| Crystal | Symmetry | Case | Functional | Electronic heat capacity coefficient γ [mJ/(mol K²)] | experimental value |
|---|---|---|---|---|---|
| Pt₂TiSe₆ | P-3m1 | - | PBEsol+DMFT | 4.653 | - |
| Cu₅Co | P2/m | - | PBEsol+DMFT | 52.338 | - |
| Ti₃Sc₃P₂As₃Sb | Cm | in the Y₃Sc₃P₂As₃Sb lattice | PBEsol+DMFT | 23.35 | - |
| Al₂CuCo₂ | I4/mmm | - | PBEsol+DMFT | 25.830 | - |
| (0 1 0)-oriented Ga₂PdY surface | Cmcm | 10.0-Å-thick slab | PBEsol+DMFT | 5.204 | - |
| In₂CoZr₆ | P-62m | - | PBEsol+DMFT | 34.407 | - |
| Y2OsNiSi4 | Pm | - | PBEsol+DMFT | 9.488 | - |
| (1 1 0)-oriented FeRuZrSc surface | F-43m | 8.9-Å-thick slab | PBEsol+DMFT | 32.444 | - |
| HfZrIr2Co2Cd2 | P-4m2 | - | PBEsol+DMFT | 6.024 | - |
| NiIrMnTa | Pmmm | - | PBEsol+DMFT | 35.040 | - |
| (11-20)-oriented ZnV₂N surface | R-3m | 4.3-Å-thick slab | PBEsol+DMFT | 8.340 | - |
| NbZrSb | Pnma | - | PBEsol+DMFT | 4.320 | - |
| D019 Fe3Sn | P63/mmc | +0.5% uniaxial strain along [1-100] | PBEsol+DMFT | 192.08 | - |
| Pd2Ir3Ni2 | R3m | - | PBEsol+DMFT | 26.334 | - |
| L12 Co₃Ti | Pm-3m | -3.6% (111) biaxial strain, out-of-plane dimension fixed | PBEsol+DMFT | 19.772 | - |
| NiTi₃ | P4/mmm | - | PBEsol+DMFT | 12.072 | - |
| V2CSn MAX phase | P63/mmc | - | PBEsol+DMFT | 8.676 | - |
| RhSn2 | Fm-3m | +1% biaxial strain in the (001) plane | PBEsol+DMFT | 2.742 | - |
| Cu₃Ru₂NiCo | Imm2 | - | PBEsol+DMFT | 35.238 | - |
| Ru2Ir3Co2 | C2/m | (100) surface, 8.7 Å film | PBEsol+DMFT | 52.325 | - |
| Ir₃Nb | Pm-3m | - | PBEsol+DMFT | 3.452 | - |
| MnFe3 | P63/mmc | - | PBEsol+DMFT | 16.724 | - |
| SrCoCuGe2 | I-4m2 | on the lattice of SrPdCuGe2 | PBEsol+DMFT | 19.410 | - |
| FeSc₄ | I4/m | - | PBEsol+DMFT | 10.850 | - |
| VMoS₃Se | P3m1 | - | PBEsol+DMFT | 12.384 | - |
| CaCoPd2Ga4 | R-3m | on the lattice of CaCoNi2Ga4 | PBEsol+DMFT | 12.608 | - |
| (1 1 0)-oriented AgPd₂W surface | P4/mmm | 3.9-Å-thick slab | PBEsol+DMFT | 6.608 | - |
| molybdenum diarsenide (MoAs2) | Cmc2₁ | (001) biaxial strain, ε = +2% | PBEsol+DMFT | 1.923 | - |
| LiAuNb | Cmme | - | PBEsol+DMFT | 3.999 | - |
| delta-titanium(III) nitride (TiN) | - | - | PBEsol+DMFT | 2.340 | Sommerfeld coefficient = 2.5 mJ/(mol K²) (low-temperature specific heat) |
| BaWFeP2 | I-4m2 | - | PBEsol+DMFT | 30.410 | - |
| 2H-niobium(IV) sulfide (NbS2) | P6₃/mmc | - | PBEsol+DMFT | 7.731 | Sommerfeld coefficient = 18 mJ/(mol K²) (2H, approximate value) |